Ga1 La2 N3 [C2/c] by Boltzmann equation in r2SCAN => off-diagonal fraction κOD/κL at 300 K (BTE, r2SCAN) 16.08 %, lattice thermal conductivity anisotropy ratio κ_max/κ_min at 300 K (BTE, r2SCAN) 1.06, κ_lat along the lowest-conductivity axis (T = 300 K, r²SCAN) 2.60 W/(m·K), average phonon linewidth-to-frequency ratio at 300 K from the Boltzmann transport equation with r2SCAN 2.83 %, orientation-averaged phonon thermal conductivity at 300 K from r²SCAN Boltzmann transport calculations 2.73 W/(m·K)
La2 Mg1 O12 Sn3 Sr2 [P1] by Boltzmann equation in r2SCAN => off-diagonal fraction κOD/κL at 300 K (BTE, r2SCAN) 11.81 %, lattice thermal conductivity anisotropy ratio κ_max/κ_min at 300 K (BTE, r2SCAN) 1.15, κ_lat along the lowest-conductivity axis (T = 300 K, BTE, r²SCAN) 3.77 W/(m·K), average phonon linewidth-to-frequency ratio at 300 K from the Boltzmann transport equation with r2SCAN 2.64 %, average κL (r2SCAN, 300 K) 4.13 W/(m·K)
Cd3 S1 Te2 [P3m1] by Boltzmann equation in r2SCAN+rVV10 => off-diagonal fraction κOD/κL at 300 K (BTE, r2SCAN) 2.95 %, lattice thermal conductivity anisotropy ratio κ_max/κ_min at 300 K (BTE, r2SCAN) 1.13, κ_lat along the lowest-conductivity axis (T = 300 K, BTE, r²SCAN) 2.89 W/(m·K), average phonon linewidth-to-frequency ratio at 300 K from the Boltzmann transport equation with r2SCAN 2.97 %, orientation-averaged phonon thermal conductivity at 300 K from r²SCAN Boltzmann transport calculations 3.13 W/(m·K)
Cl1 Lu1 O3 Se1 [Pnma] by Boltzmann equation in r2SCAN => off-diagonal fraction κOD/κL at 300 K (BTE, r2SCAN) 9.60 %, lattice thermal conductivity anisotropy ratio κ_max/κ_min at 300 K (BTE, r2SCAN) 3.05, κ_lat along the lowest-conductivity axis (T = 300 K, BTE, r²SCAN) 1.24 W/(m·K), average phonon linewidth-to-frequency ratio at 300 K from the Boltzmann transport equation with r2SCAN 2.52 %, orientation-averaged phonon thermal conductivity at 300 K from r²SCAN Boltzmann transport calculations 2.40 W/(m·K), mean phonon thermal conductivity κph at 300 K and 20 nm grain size calculated with the r2SCAN functional 1.35 W/(m·K)
Be2C [Fm-3m] by Boltzmann equation in r2SCAN => off-diagonal fraction κOD/κL at 300 K (BTE, r2SCAN) 0.70 %, lattice thermal conductivity anisotropy ratio κ_max/κ_min at 300 K (BTE, r2SCAN) 1.00, κ_lat along the lowest-conductivity axis (T = 300 K, BTE, r²SCAN) 108.89 W/(m·K), average phonon linewidth-to-frequency ratio at 300 K from the Boltzmann transport equation with r2SCAN 0.46 %, orientation-averaged phonon thermal conductivity at 300 K from r²SCAN Boltzmann transport calculations 108.89 W/(m·K), mean phonon thermal conductivity κph at 300 K and 20 nm grain size calculated with the r2SCAN functional 32.34 W/(m·K) [measured: thermal conductivity 21 W/(m K) (CaF2 type)]
copper tantalum telluride [P-43m] by Boltzmann equation in r2SCAN => off-diagonal fraction κOD/κL at 300 K (BTE, r2SCAN) 0.99 %, lattice thermal conductivity anisotropy ratio κ_max/κ_min at 300 K (BTE, r2SCAN) 1.00, κ_lat along the lowest-conductivity axis (T = 300 K, BTE, r²SCAN) 4.37 W/(m·K), average phonon linewidth-to-frequency ratio at 300 K from the Boltzmann transport equation with r2SCAN 1.27 %, average κL (r2SCAN, 300 K) 4.4 W/(m·K)
half-Heusler LiAlSi by Boltzmann equation in r2SCAN => off-diagonal fraction κOD/κL at 300 K (BTE, r2SCAN) 1.00 %, lattice thermal conductivity anisotropy ratio κ_max/κ_min at 300 K (BTE, r2SCAN) 1.00, κ_lat along the lowest-conductivity axis (T = 300 K, BTE, r²SCAN) 20.45 W/(m·K), average phonon linewidth-to-frequency ratio at 300 K from the Boltzmann transport equation with r2SCAN 0.70 %, average κL (r2SCAN, 300 K) 20.45 W/(m·K)
Li2CeAs2 [P-3m1] by Boltzmann equation in r2SCAN => off-diagonal fraction κOD/κL at 300 K (BTE, r2SCAN) 0.48 %, lattice thermal conductivity anisotropy ratio κ_max/κ_min at 300 K (BTE, r2SCAN) 1.97, κ_lat along the lowest-conductivity axis (T = 300 K, BTE, r²SCAN) 7.04 W/(m·K), mean relative phonon linewidth at 300 K (r2SCAN) 0.9 %, average κL (r2SCAN, 300 K) 11.59 W/(m·K)